DFT results

Formula, Space group, Case, Method, Result
SiBi₄Se₇, No. 164, "under biaxial strain of -4.5% in the (0001) plane, other dimensions fixed", HSE06, computed energy gap 0.49 eV
CaPO₃, No. 14, -, r2SCAN, average second-order on-site IFC of Ca atoms 128 N/m; average second-order on-site IFC of P atoms 924 N/m; average second-order on-site IFC of O atoms 316 N/m
Mg₂NiO₃, No. 164, -, r2SCAN+U, volume per atom 9.2 Å^3/atom
In₆MoO₁₂, No. 148, "(11-20) face, outermost layer In, subsurface O, O, In and O, from the bulk band edges", r2SCAN, CBM depth below vacuum 3.36 eV